DFT results

compound & symmetry & system & method & volume [Å³ per atom] \\
\hline
Ca3Fe5Sn3O16 & Pm & - & r2SCAN+U & 11.6 \\
ZrNbZn4 & F-43m & - & DFT-r2SCAN & 15.7 \\
Ac2NiScO6 & C2/m & - & r2SCAN+U & 12.8 \\
Zr2FeSb & P21/m & - & DFT-r2SCAN & 20.4 \\
Zr3TiS8 & R-3m & - & r2SCAN+D3(BJ) & 22.4 \\
zinc silicon nitride & Pmc21 & - & DFT-r2SCAN & 10.2 \\
InAlPSb & Pmm2 & - & PET-OMat-S (machine-learned potential) & 28.0 \\
CdMgO2 & P63/mmc & - & DFT-r2SCAN & 15.8 \\
Ni5O8 & R-3m & - & r2SCAN+U & 10.2 \\
Mg2PdPtH8 & C2/m & - & PET-MAD-S 1.6 (machine-learned potential) & 9.4 \\
ZnGaAlSiAs4 & I-4 & - & HSEsol & 21.8 \\
Ca2Pd3AuSb4 & P-4m2 & - & DFT-r2SCAN & 23.1 \\
Ni3Cu & I4/mmm & - & DFT-PBEsol & 10.6 \\
Heusler TiPd2Sn & - & - & DFT-r2SCAN & 16.5 \\
TlHg2InCl4 & P1 & - & r2SCAN+rVV10 & 29.3 \\
Ca2Ni3Sn5 & Cmc21 & - & DFT-r2SCAN & 20.2 \\
TiNbMo2 & Fm-3m & - & DFT-r2SCAN & 16.2 \\
V8W5 & R-3m & - & DFT-r2SCAN & 14.4 \\
SrYGa4 & F-43m & - & vdW-DF2 & 23.7 \\
NbMoN & P4/mmm & - & DFT-r2SCAN & 12.5 \\
TiPd2 & I4/mmm & +1% uniaxial strain along [100] & PET-OMAD-S (machine-learned potential) & 14.9 \\
LaCoAl & C2/m & - & DFT-PBEsol & 19.4 \\
Fr4ICl3 & Cmmm & - & r2SCAN+rVV10 & 48.0 \\
ZnInPO & Pmc21 & - & DFT-PBEsol & 17.6 \\